Calculations on NbCrMo4 in Cmmm, No. 65 with DFT-PBEsol yield a Debye temperature from elastic constants of 460.8 K.

With MACE-MPA-0 (machine-learned potential), we obtain for PtSnO in Pca2_1, No. 29 a Debye temperature from elastic constants of 247.7 K.

Calculations on LiMgSb in P6_3mc, No. 186 with DFT-PBEsol yield a Debye temperature from elastic constants of 250.3 K.

Calculations on TaNbN2 in Pmma with DFT-PBEsol yield a Debye temperature from elastic constants of 647.2 K.